| Crystal | Symmetry | Functional | Result |
|---|---|---|---|
| triclinic KAm$_{2}$Cl$_{8}$ | #2 | r2SCAN+rVV10 | DOS(E$_{F}$) (with SOC) 0.33 per eV per atom |
| monoclinic Ac$_{4}$SbBr$_{5}$ | #12 | r2SCAN+rVV10 | DOS(E$_{F}$) (with SOC) 0.29 per eV per atom |
| tetragonal Pt$_{4}$Zn$_{3}$In | #139 | r²SCAN | DOS(E$_{F}$) (with SOC) 0.20 per eV per atom |
| Ba4GaI2Br | P2/m | r2SCAN+rVV10 | DOS(E$_{F}$) (with SOC) 0.37 per eV per atom |
| tetragonal HfNiCu | #107 | r²SCAN | DOS(E$_{F}$) (with SOC) 0.36 per eV per atom; cohesive energy E$_{c}$ including the spin-orbit interaction 5.16 eV per atom |
| Sn2Sb2Te4S | P-3m1 | r2SCAN+rVV10 | DOS(E$_{F}$) (with SOC) 0.001 per eV per atom |
| Ba2AuZn5 | Cmcm | r²SCAN | DOS(E$_{F}$) (with SOC) 0.51 per eV per atom |
| rhombohedral KNa$_{2}$HgF$_{6}$ | #146 | r²SCAN | DOS(E$_{F}$) (with SOC) 1.00 per eV per atom |
| trigonal TiTa$_{3}$V$_{8}$ | #156 | r²SCAN | DOS(E$_{F}$) (with SOC) 1.18 per eV per atom; cohesive energy E$_{c}$ including the spin-orbit interaction 5.43 eV per atom |
| tetragonal Sc$_{4}$RuAu$_{3}$ | #123 | r²SCAN | DOS(E$_{F}$) (with SOC) 0.50 per eV per atom |
| Ce3W2N6 | I4/mmm | r²SCAN | DOS(E$_{F}$) (with SOC) 0.54 per eV per atom |
| orthorhombic Pt$_{2}$RhAl | #65 | r²SCAN | DOS(E$_{F}$) (with SOC) 0.67 per eV per atom; cohesive energy E$_{c}$ including the spin-orbit interaction 5.38 eV per atom |